Within r²SCAN with spin–orbit coupling, TiBa2Se2S2 (I4/mmm) (remark: The undoped crystal's own electrons and holes change the coefficient by 10 μV/K or more up to 10²⁰ per cm³ at 300 K, up to 10²⁰ at 600 K and up to 10²¹ at 900 K, and the second set's often at heavier doping and lower temperature too. Those values, of which some even have their sign reversed, hang on the overlap, and on giving electrons and holes the same relaxation time. r2SCAN can close a real gap. HSE06 gives these bands a gap of 0.36 eV) is found to have a undoped conductivity over relaxation time (a, 300 K) of 2.9 ×10¹⁸ per Ω m s, a undoped conductivity over relaxation time (a, 600 K) of 6.9 ×10¹⁸ per Ω m s, a undoped conductivity over relaxation time (a, 900 K) of 12 ×10¹⁸ per Ω m s, a undoped conductivity over relaxation time (c, 300 K) of 1.5 ×10¹⁸ per Ω m s, a undoped conductivity over relaxation time (c, 600 K) of 2.7 ×10¹⁸ per Ω m s and a undoped conductivity over relaxation time (c, 900 K) of 3.4 ×10¹⁸ per Ω m s.

AlZr3C2 MAX phase was studied in r²SCAN with spin–orbit coupling (remark: The undoped crystal's own electrons and holes change the coefficient by 10 μV/K or more up to 10²¹ per cm³ at 300 K, up to 10²¹ at 600 K and up to 10²¹ at 900 K, and the second set's often at heavier doping and lower temperature too. Those values hang on the overlap, and on giving electrons and holes the same relaxation time. r2SCAN can close a real gap. HSE06 gives these bands no gap), where its undoped conductivity over relaxation time (a, 300 K) equals 330 ×10¹⁸ per Ω m s, its undoped conductivity over relaxation time (a, 600 K) equals 330 ×10¹⁸ per Ω m s and its undoped conductivity over relaxation time (a, 900 K) equals 330 ×10¹⁸ per Ω m s.

CaSrTe2 (R-3m) was studied in r²SCAN with spin–orbit coupling, where its undoped conductivity over relaxation time (a, 900 K) equals 0.00017 ×10¹⁸ per Ω m s and its undoped conductivity over relaxation time (c, 900 K) equals 0.00017 ×10¹⁸ per Ω m s.

Within r²SCAN with spin–orbit coupling, AgLaSb2 (P4/nmm) (remark: The undoped crystal's own electrons and holes change the coefficient by 10 μV/K or more up to 10²¹ per cm³ at 300 K, up to 10²¹ at 600 K and up to 10²¹ at 900 K, and the second set's often at heavier doping and lower temperature too. Those values, of which some even have their sign reversed, hang on the overlap, and on giving electrons and holes the same relaxation time. r2SCAN can close a real gap) is found to have a undoped conductivity over relaxation time (a, 300 K) of 510 ×10¹⁸ per Ω m s, a undoped conductivity over relaxation time (a, 600 K) of 490 ×10¹⁸ per Ω m s, a undoped conductivity over relaxation time (a, 900 K) of 490 ×10¹⁸ per Ω m s and a undoped conductivity over relaxation time (c, 300 K) of 20 ×10¹⁸ per Ω m s.

Within r²SCAN with spin–orbit coupling, CuLaSrTe2S (Cmcm) (remark: The undoped crystal's own electrons and holes change the coefficient by 10 μV/K or more up to 10¹⁸ per cm³ at 900 K, and the second set's often at heavier doping and lower temperature too. Those values hang on the gap, and on giving electrons and holes the same relaxation time. r2SCAN usually makes a gap too narrow. HSE06 gives these bands a gap of 1.07 eV) is found to have a undoped conductivity over relaxation time (600 K) of 0.0011 ×10¹⁸ per Ω m s and a undoped conductivity over relaxation time (900 K) of 0.032 ×10¹⁸ per Ω m s.

Within r²SCAN with spin–orbit coupling, SrBaTe2 (R-3m) is found to have a undoped conductivity over relaxation time (a, 900 K) of 0.00019 ×10¹⁸ per Ω m s and a undoped conductivity over relaxation time (c, 900 K) of 0.00019 ×10¹⁸ per Ω m s.

Within r²SCAN with spin–orbit coupling, Au3AsS3 (R3c) is found to have a undoped conductivity over relaxation time (900 K) of 0.00023 ×10¹⁸ per Ω m s.

BiSiTe3 (R-3) was studied in r²SCAN with spin–orbit coupling (remark: The undoped crystal's own electrons and holes change the coefficient by 10 μV/K or more up to 10¹⁹ per cm³ at 600 K and up to 10¹⁹ at 900 K, and the second set's often at heavier doping and lower temperature too. Those values, of which some even have their sign reversed, hang on the gap, and on giving electrons and holes the same relaxation time. r2SCAN usually makes a gap too narrow. HSE06 gives these bands a gap of 0.39 eV), where its undoped conductivity over relaxation time (a, 300 K) equals 0.0032 ×10¹⁸ per Ω m s, its undoped conductivity over relaxation time (a, 600 K) equals 0.16 ×10¹⁸ per Ω m s, its undoped conductivity over relaxation time (a, 900 K) equals 0.84 ×10¹⁸ per Ω m s, its undoped conductivity over relaxation time (c, 300 K) equals 0.0012 ×10¹⁸ per Ω m s, its undoped conductivity over relaxation time (c, 600 K) equals 0.059 ×10¹⁸ per Ω m s and its undoped conductivity over relaxation time (c, 900 K) equals 0.32 ×10¹⁸ per Ω m s.

Within r²SCAN with spin–orbit coupling, tungsten aluminum boride MAB phase (remark: The undoped crystal's own electrons and holes change the coefficient by 10 μV/K or more up to 10²¹ per cm³ at 300 K, up to 10²¹ at 600 K and up to 10²¹ at 900 K, and the second set's often at heavier doping and lower temperature too. Those values, of which some even have their sign reversed, hang on the overlap, and on giving electrons and holes the same relaxation time. r2SCAN can close a real gap. HSE06 gives these bands no gap) is found to have a undoped conductivity over relaxation time (300 K) of 200 ×10¹⁸ per Ω m s, a undoped conductivity over relaxation time (600 K) of 200 ×10¹⁸ per Ω m s and a undoped conductivity over relaxation time (900 K) of 210 ×10¹⁸ per Ω m s.

Ir2CaGe2 (I4/mmm) was studied in r²SCAN with spin–orbit coupling (remark: The undoped crystal's own electrons and holes change the coefficient by 10 μV/K or more up to 10²¹ per cm³ at 300 K, up to 10²¹ at 600 K and up to 10²¹ at 900 K, and the second set's often at heavier doping and lower temperature too. Those values, of which some even have their sign reversed, hang on the overlap, and on giving electrons and holes the same relaxation time), where its undoped conductivity over relaxation time (300 K) equals 360 ×10¹⁸ per Ω m s, its undoped conductivity over relaxation time (600 K) equals 360 ×10¹⁸ per Ω m s and its undoped conductivity over relaxation time (900 K) equals 360 ×10¹⁸ per Ω m s.

Within r²SCAN with spin–orbit coupling, ZnBaSi (P63/mmc) (remark: The undoped crystal's own electrons and holes change the coefficient by 10 μV/K or more up to 10²¹ per cm³ at 300 K, up to 10²¹ at 600 K and up to 10²¹ at 900 K, and the second set's often at heavier doping and lower temperature too. Those values, of which some even have their sign reversed, hang on the overlap, and on giving electrons and holes the same relaxation time. r2SCAN can close a real gap. HSE06 gives these bands no gap) is found to have a undoped conductivity over relaxation time (300 K) of 90 ×10¹⁸ per Ω m s, a undoped conductivity over relaxation time (600 K) of 91 ×10¹⁸ per Ω m s and a undoped conductivity over relaxation time (900 K) of 93 ×10¹⁸ per Ω m s.

Within r²SCAN with spin–orbit coupling, TlHf2C (P63/mmc) (remark: The undoped crystal's own electrons and holes change the coefficient by 10 μV/K or more up to 10²¹ per cm³ at 300 K, up to 10²¹ at 600 K and up to 10²¹ at 900 K, and the second set's often at heavier doping and lower temperature too. Those values hang on the overlap, and on giving electrons and holes the same relaxation time. r2SCAN can close a real gap. HSE06 gives these bands no gap) is found to have a undoped conductivity over relaxation time (300 K) of 330 ×10¹⁸ per Ω m s, a undoped conductivity over relaxation time (600 K) of 340 ×10¹⁸ per Ω m s and a undoped conductivity over relaxation time (900 K) of 340 ×10¹⁸ per Ω m s.

Within r²SCAN with spin–orbit coupling, VHgAgO4 (C2) is found to have a undoped conductivity over relaxation time (best conducting, 900 K) of 0.00071 ×10¹⁸ per Ω m s, a undoped conductivity over relaxation time (second, 900 K) of 0.00024 ×10¹⁸ per Ω m s and a undoped conductivity over relaxation time (third, 900 K) of 0.00010 ×10¹⁸ per Ω m s.

Within r²SCAN with spin–orbit coupling, MoS2 (P63/mmc) is found to have a undoped conductivity over relaxation time (a, 900 K) of 0.0040 ×10¹⁸ per Ω m s.

Within r²SCAN with spin–orbit coupling, Ti3O3N2 (Cmcm) is found to have a undoped conductivity over relaxation time (a, 900 K) of 0.00010 ×10¹⁸ per Ω m s, a undoped conductivity over relaxation time (b, 900 K) of 2.9e-05 ×10¹⁸ per Ω m s and a undoped conductivity over relaxation time (c, 900 K) of 5e-05 ×10¹⁸ per Ω m s.

Pt4Ti2HfSb4 (I-42m) was studied in r²SCAN with spin–orbit coupling (remark: The undoped crystal's own electrons and holes change the coefficient by 10 μV/K or more up to 10¹⁹ per cm³ at 900 K, and the second set's often at heavier doping and lower temperature too. Those values hang on the gap, and on giving electrons and holes the same relaxation time. HSE06 gives these bands a gap of 1.36 eV), where its undoped conductivity over relaxation time (a, 600 K) equals 0.00086 ×10¹⁸ per Ω m s, its undoped conductivity over relaxation time (a, 900 K) equals 0.033 ×10¹⁸ per Ω m s, its undoped conductivity over relaxation time (c, 600 K) equals 0.0015 ×10¹⁸ per Ω m s and its undoped conductivity over relaxation time (c, 900 K) equals 0.053 ×10¹⁸ per Ω m s.

Within r²SCAN with spin–orbit coupling, Be2Si2AsP3 (C2) is found to have a undoped conductivity over relaxation time (best conducting, 600 K) of 3.5e-05 ×10¹⁸ per Ω m s, a undoped conductivity over relaxation time (best conducting, 900 K) of 0.0041 ×10¹⁸ per Ω m s, a undoped conductivity over relaxation time (second, 600 K) of 2.5e-05 ×10¹⁸ per Ω m s, a undoped conductivity over relaxation time (second, 900 K) of 0.0034 ×10¹⁸ per Ω m s, a undoped conductivity over relaxation time (third, 600 K) of 2.3e-05 ×10¹⁸ per Ω m s and a undoped conductivity over relaxation time (third, 900 K) of 0.0032 ×10¹⁸ per Ω m s.

Within HSE06 with spin–orbit coupling, LaAsP4 (P21/m) is found to have a undoped conductivity over relaxation time (best conducting, 300 K) of 1.2e-05 ×10¹⁸ per Ω m s, a undoped conductivity over relaxation time (best conducting, 600 K) of 0.017 ×10¹⁸ per Ω m s, a undoped conductivity over relaxation time (best conducting, 900 K) of 0.25 ×10¹⁸ per Ω m s, a undoped conductivity over relaxation time (second, 300 K) of 7.1e-06 ×10¹⁸ per Ω m s, a undoped conductivity over relaxation time (second, 600 K) of 0.011 ×10¹⁸ per Ω m s and a undoped conductivity over relaxation time (second, 900 K) of 0.15 ×10¹⁸ per Ω m s.

GaMgTm (P-62m) was studied in r²SCAN with spin–orbit coupling (remark: The undoped crystal's own electrons and holes change the coefficient by 10 μV/K or more up to 10²⁰ per cm³ at 300 K, up to 10²¹ at 600 K and up to 10²¹ at 900 K, and the second set's often at heavier doping and lower temperature too. Those values, of which some even have their sign reversed, hang on the overlap, and on giving electrons and holes the same relaxation time. r2SCAN can close a real gap. In the DFT code and without spin-orbit coupling, HSE06 gives these bands no gap), where its undoped conductivity over relaxation time (300 K) equals 66 ×10¹⁸ per Ω m s, its undoped conductivity over relaxation time (600 K) equals 67 ×10¹⁸ per Ω m s and its undoped conductivity over relaxation time (900 K) equals 70 ×10¹⁸ per Ω m s.

Ag2MgGeSe4 (I-4) was studied in HSE06 with spin–orbit coupling, where its undoped conductivity over relaxation time (900 K) equals 0.00040 ×10¹⁸ per Ω m s.

Within r²SCAN with spin–orbit coupling, 6H-zinc selenide is found to have a undoped conductivity over relaxation time (a, 900 K) of 7.7e-05 ×10¹⁸ per Ω m s and a undoped conductivity over relaxation time (c, 900 K) of 8e-05 ×10¹⁸ per Ω m s.

Within r²SCAN with spin–orbit coupling, PbZnYb (P63mc) (remark: The undoped crystal's own electrons and holes change the coefficient by 10 μV/K or more up to 10²¹ per cm³ at 300 K, up to 10²¹ at 600 K and up to 10²¹ at 900 K, and the second set's often at heavier doping and lower temperature too. Those values, of which some even have their sign reversed, hang on the overlap, and on giving electrons and holes the same relaxation time. r2SCAN can close a real gap) is found to have a undoped conductivity over relaxation time (a, 300 K) of 100 ×10¹⁸ per Ω m s, a undoped conductivity over relaxation time (a, 600 K) of 160 ×10¹⁸ per Ω m s, a undoped conductivity over relaxation time (a, 900 K) of 210 ×10¹⁸ per Ω m s, a undoped conductivity over relaxation time (c, 300 K) of 32 ×10¹⁸ per Ω m s, a undoped conductivity over relaxation time (c, 600 K) of 47 ×10¹⁸ per Ω m s and a undoped conductivity over relaxation time (c, 900 K) of 62 ×10¹⁸ per Ω m s.

Within r²SCAN with spin–orbit coupling, Li2MgSi (P-43m) (remark: The undoped crystal's own electrons and holes change the coefficient by 10 μV/K or more up to 10¹⁹ per cm³ at 600 K and up to 10²⁰ at 900 K, and the second set's often at heavier doping and lower temperature too. Those values hang on the gap, and on giving electrons and holes the same relaxation time. r2SCAN usually makes a gap too narrow. HSE06 gives these bands a gap of 0.49 eV) is found to have a undoped conductivity over relaxation time (300 K) of 0.0087 ×10¹⁸ per Ω m s, a undoped conductivity over relaxation time (600 K) of 0.67 ×10¹⁸ per Ω m s and a undoped conductivity over relaxation time (900 K) of 3.4 ×10¹⁸ per Ω m s.

SrSi7P10 (P1) was studied in r²SCAN with spin–orbit coupling (remark: The undoped crystal's own electrons and holes change the coefficient by 10 μV/K or more up to 10¹⁹ per cm³ at 900 K, and the second set's often at heavier doping and lower temperature too. Those values hang on the gap, and on giving electrons and holes the same relaxation time. r2SCAN usually makes a gap too narrow. HSE06 gives these bands a gap of 1.36 eV), where its undoped conductivity over relaxation time (best conducting, 600 K) equals 0.00090 ×10¹⁸ per Ω m s, its undoped conductivity over relaxation time (best conducting, 900 K) equals 0.038 ×10¹⁸ per Ω m s, its undoped conductivity over relaxation time (second, 600 K) equals 0.00042 ×10¹⁸ per Ω m s, its undoped conductivity over relaxation time (second, 900 K) equals 0.020 ×10¹⁸ per Ω m s, its undoped conductivity over relaxation time (third, 600 K) equals 0.00033 ×10¹⁸ per Ω m s and its undoped conductivity over relaxation time (third, 900 K) equals 0.018 ×10¹⁸ per Ω m s.